{"formula": "orthorhombic CaGe", "sg": "Cmcm, #63", "xc": "r²SCAN", "incompressibility [GPa]": 52}
{"formula": "orthorhombic PtRhY₂Si₄", "sg": "Amm2, #38", "xc": "r²SCAN", "formation enthalpy [eV per atom]": -1.02}